{"compound": "Cu2 P7", "space_group": "C2/m, No. 12", "method": "r²SCAN", "conduction-band Fröhlich electron–phonon coupling constant": 0.038, "stabilisation energy of the electron polaron [meV]": 1.2, "electron effective mass including polaronic renormalisation [mₑ]": 0.78, "hole–LO-phonon Fröhlich coupling α_h": 0.031, "binding energy E_pol of a hole polaron [meV]": 0.96, "polaron-renormalized hole effective mass [mₑ]": 0.52}
{"compound": "Ca1 O6 Pd1 Te1", "space_group": "P-31c, No. 163", "system": "positive charge carriers (holes)", "method": "HSE06+SOC", "remark": "The holes are so heavy that they may hop rather than move in bands, which the calculation assumes", "S (300 K, doping 1e+18 cm⁻³) [μV K⁻¹]": 751, "S (300 K, doping 1e+19 cm⁻³) [μV K⁻¹]": 553, "S (300 K, doping 1e+20 cm⁻³) [μV K⁻¹]": 356, "S (300 K, doping 1e+21 cm⁻³) [μV K⁻¹]": 169}
{"compound": "Sc5MnRh6", "space_group": "Immm", "method": "r²SCAN", "remark": "metallic, and in good metals electrons carry most of the heat", "Pugh's ratio B/G": 2.28, "v_l [km/s]": 5.60, "speed of sound (transverse waves) [km/s]": 2.95, "mean sound velocity v_m [km/s]": 3.29, "Debye temperature θ_D [K]": 388, "minimum lattice thermal conductivity [W/mK]": 1.0}
{"compound": "R-3m SrZrN2(10-14) on P4/nmm LaCuOS(101)", "method": "r2SCAN+rVV10 with HSE06 band edges", "valence band offset ΔE_v (positive if lower in LaCuOS) [eV]": 0.169, "conduction band offset ΔE_c (positive if lower in LaCuOS) [eV]": -1.54}
{"compound": "RbGdSe2", "space_group": "R-3m", "system": "(0001) surface, ending in half a plane of Rb over Se", "method": "r2SCAN+rVV10", "on-site magnetic moment μ of the outermost Gd atoms [μB]": 6.99}
{"compound": "Hg1 In1 P1 Se1", "space_group": "R3m, No. 160", "method": "r2SCAN+rVV10", "shear modulus [GPa]": 23, "Young modulus [GPa]": 61}
{"compound": "C4 Lu4 Ni13", "space_group": "Cmmm, No. 65", "method": "r²SCAN", "C_abs/V of a small sphere in water (400–700 nm) [μm²/μm³]": 18, "C_abs/V of a small sphere in water (700–1350 nm) [μm²/μm³]": 5.7}
{"compound": "Zr3Ga7", "space_group": "C2/m", "method": "r²SCAN", "average imaginary part of the interband relative permittivity (800–2500 nm)": 38}